Simulation summary

With r2SCAN+U, we obtain for YCrWO6 [P-31c] a B/G ratio of 2.20, a speed of sound (longitudinal) of 6.47 km/s, a sound velocity v_T (shear mode) of 3.44 km/s, a v_m of 3.85 km/s, a Debye characteristic temperature of 498 K and a κ_ph,min of 1.4 W/m·K.

Calculations on HfPd7 [Fm-3m] with r²SCAN (remark: metallic, and in good metals electrons carry most of the heat) yield a B/G ratio of 3.09, a speed of sound (longitudinal) of 4.64 km/s, a sound velocity v_T (shear mode) of 2.21 km/s, a v_m of 2.48 km/s, a Debye characteristic temperature of 297 K and a κ_ph,min of 0.81 W/m·K.

With r2SCAN+rVV10, we obtain for HoBi [Fm-3m] (remark: metallic, and in good metals electrons carry most of the heat) a B/G ratio of 1.59, a speed of sound (longitudinal) of 3.36 km/s, a sound velocity v_T (shear mode) of 1.96 km/s, a v_m of 2.18 km/s, a Debye characteristic temperature of 208 K and a κ_ph,min of 0.42 W/m·K.

With r2SCAN+U, we obtain for MgVO3 [Cmcm] a B/G ratio of 3.26, a speed of sound (longitudinal) of 7.56 km/s, a sound velocity v_T (shear mode) of 3.53 km/s, a v_m of 3.97 km/s, a Debye characteristic temperature of 492 K and a κ_ph,min of 1.4 W/m·K.

With r²SCAN, we obtain for Rb2CoAgH6 [P-3m1] a B/G ratio of 1.98, a speed of sound (longitudinal) of 3.29 km/s, a sound velocity v_T (shear mode) of 1.81 km/s, a v_m of 2.01 km/s, a Debye characteristic temperature of 242 K and a κ_ph,min of 0.63 W/m·K.

Calculations on CsVO(SO4)2 [P2_1/c] with r²SCAN yield a B/G ratio of 1.81, a speed of sound (longitudinal) of 3.66 km/s, a sound velocity v_T (shear mode) of 2.06 km/s, a v_m of 2.30 km/s, a Debye characteristic temperature of 273 K and a κ_ph,min of 0.69 W/m·K.

With r²SCAN, we obtain for chalcopyrite BeSiAs2 [I-42d] a B/G ratio of 1.31, a speed of sound (longitudinal) of 6.42 km/s, a sound velocity v_T (shear mode) of 3.95 km/s, a v_m of 4.36 km/s, a Debye characteristic temperature of 487 K and a κ_ph,min of 1.1 W/m·K.

Calculations on Na2Cd(SeO4)2·2H2O [P21/c] with r²SCAN yield a B/G ratio of 2.11, a speed of sound (longitudinal) of 4.20 km/s, a sound velocity v_T (shear mode) of 2.26 km/s, a v_m of 2.52 km/s, a Debye characteristic temperature of 332 K and a κ_ph,min of 0.95 W/m·K.

With r2SCAN+rVV10, we obtain for C10H22O4SeSn2 [P-1] a B/G ratio of 2.19, a speed of sound (longitudinal) of 2.98 km/s, a sound velocity v_T (shear mode) of 1.59 km/s, a v_m of 1.77 km/s, a Debye characteristic temperature of 246 K and a κ_ph,min of 0.75 W/m·K.

Calculations on alpha-bismuth tin oxide [Cc] with r²SCAN yield a B/G ratio of 1.92, a speed of sound (longitudinal) of 4.91 km/s, a sound velocity v_T (shear mode) of 2.72 km/s, a v_m of 3.03 km/s, a Debye characteristic temperature of 374 K and a κ_ph,min of 0.99 W/m·K.